First-principles data

Crystal, Space group, Case, Method, Result
Zr3Sn2S8, C2/m, holes, HSE06 + SOC, 300 K Seebeck coefficient when doped to 1e+18 carriers per cubic centimeter 494 μV K⁻¹; 300 K Seebeck coefficient when doped to 1e+19 carriers per cubic centimeter 299 μV K⁻¹; 300 K Seebeck coefficient when doped to 1e+20 carriers per cubic centimeter 125 μV K⁻¹; 300 K Seebeck coefficient when doped to 1e+21 carriers per cubic centimeter 46 μV K⁻¹
LaCrSe3, Pnma, -, DFT-r2SCAN, net magnetization 0.00 μB per atom